* ScZr2NbO in P4/mmm: r2SCAN V/N 17.7 Å³/atom
* Y2Ni2O7 in Fd-3m: HSE06 electronic contribution to the dielectric constant 8.77, index of refraction 2.96, birefringence 0.000, reflectance in the transparent region below the gap 0.245, electronic polarizability 20.3 Å³ per formula unit
* ScAg2Al3 in P6/mmm: r2SCAN V/N 17.8 Å³/atom
* Ir4GeSi3 in Pm: r2SCAN average atomic basin volume of iridium from Bader analysis 19.1 Å^3, average atomic basin volume of germanium from Bader analysis 12.2 Å^3, average atomic basin volume of silicon from Bader analysis 9.2 Å^3